CoReP (space group Pnma, #62) | PET-OMat-S (machine-learned potential) | unit cell volume: 143.0 Å³ | number of formula units Z: 4
Ga3NbTi5 (space group P63/mcm, #193) | r2SCAN | unit cell volume: 290.5 Å³ | number of atoms in the cell: 18 | volume per atom: 16.14 Å³
HfSi (space group P63/mmc, #194) | LDA | unit cell volume (Z = 2): 90.96 Å³ | volume per atom: 22.74 Å³
NiAu (space group Pm-3m) | r2SCAN | unit cell volume (2 atoms): 27.84 Å³
V2FeRb2O7 (space group P-421m, #113) | PBE+U | unit cell volume: 461.0 Å³ | number of atoms in the cell: 24 | volume per atom: 19.21 Å³
In2BiNaBr6 (space group P21/c, #14) | r²SCAN+rVV10 | unit cell volume: 643.8 Å³ | number of formula units Z: 2
Ta2CuO6 (space group P21/c, #14) | r²SCAN+U | unit cell volume: 205.9 Å³ | number of atoms in the cell: 18
FeBa2I6 (space group Fm-3m, #225) | SevenNet-l3i5 (machine-learned potential) | unit cell volume: 1358 Å³ | number of atoms in the cell: 36 | volume per atom: 37.72 Å³